DFT results

r²SCAN predicts that Gd6NpO12 in R-3 has a saturation magnetization of 0.042 T. r²SCAN gives β-RuP4 in P-1 a n(Ru 4d) per atom summed over filled states of 7.4, a Ru 4d-band center vs. VBM (occupied states) of -2.34 eV, a n(P 3p) per atom summed over filled states of 3.3 and a P 3p-band center vs. VBM (occupied states) of -4.48 eV. r²SCAN gives a small hole polaron in tetragonal RuGa3 in P4_2/mnm, No. 136 (remark: no self-trapped carrier was found) an energy gain of the trapped state over the delocalized state of 0.00 eV. r2SCAN+rVV10 with HSE06 band edges gives a cubic Ba3SnO(110) contact to rhombohedral MoS2(0001) (remark: this method failed a lab check: a barrier's change between two metals on one substrate) a Schottky barrier height for electrons of 0.338 eV and a Schottky barrier height for holes of 1.07 eV. r2SCAN with spin–orbit coupling predicts that cubic ZrCoNiIn in F-43m, No. 216 has a spin magnetization μ₀M of 0.37 T. r²SCAN gives K4CdNp3O12 in Im-3m a Np spin moment magnitude (with SOC) of 0.90 Bohr magnetons. r²SCAN predicts that monoclinic CuAu2Te4 in C2/m, No. 12 has a CIE L* of 84, a CIE a* of 6, a b* value of 11 and a C*_ab of 13. r²SCAN gives Mg2HgZn2Te5 in I-4m2 a crystallographic density D_x of 5.296 g cm⁻³, a mean distance to the closest neighbouring atom of 2.721 angstrom, an a-axis lattice constant of 4.475 angstrom, a unit-cell edge length c of 31.87 angstrom and an average distance from the Te site to its 4 nearest neighbors of 2.749 angstrom. r²SCAN predicts that the (11-20) surface of hexagonal BaPtZn in P-6m2, No. 187 (17.5 Å film) has a γ_surf of 0.74 J m⁻². r2SCAN+rVV10 gives monoclinic La4GeSb2Te in P2/m, No. 10 a La 5d PDOS at E_F (states/eV/La atom) of 0.13, a La 4f PDOS at E_F (states/eV/La atom) of 0.026, a Ge 4s PDOS at E_F (states/eV/Ge atom) of 0.001, a Ge 4p PDOS at E_F (states/eV/Ge atom) of 0.25, a Sb 5s PDOS at E_F (states/eV/Sb atom) of 0.001 and a Sb 5p PDOS at E_F (states/eV/Sb atom) of 0.091. r2SCAN with HSE06's shift gives glassy Ga0.91In0.09O1.5 (remark: a learned potential made the glass) an index of refraction at 633 nm of 1.916. r²SCAN gives the (001) surface of Sr3Sc2O5Br2 in I4/mmm an E_vac − E_VBM of 6.54 eV.